1. BaB$_2$Se$_6$(001) with a Sr$_2$NBr(10$\bar{1}$4) overlayer: r2SCAN+rVV10 interface separation energy 0.45 J m-2, shortest nearest-neighbor distance across the interface 1.96 Å, interface dipole barrier -1.16 eV
2. C4H17B11 (P21/m): r2SCAN+rVV10 number of electrons in occupied 2p states per C atom 3.2, occupied C 2p band center relative to the valence band maximum -4.63 eV, number of electrons in occupied 1s states per H atom 0.8, occupied H 1s band center relative to the valence band maximum -2.97 eV, number of electrons in occupied 2p states per B atom 2.4, occupied B 2p band center relative to the valence band maximum -2.99 eV
3. amorphous TaAlO$_x$ (Ta:Al = 73:27): r2SCAN+rVV10 (remark: a learned potential made the glass) glass-limit thermal conductivity at room temperature from Cahill's formula 0.81 W/m·K, high-temperature k$_{min}$ from the Cahill model 0.88 W/m·K, compressional wave velocity 4.23 km s⁻¹, transverse speed of sound 2.32 km s⁻¹
4. BaAgInBi2 (I-4m2): r2SCAN+rVV10 density of electronic states at ε$_F$ 0.088 per eV per atom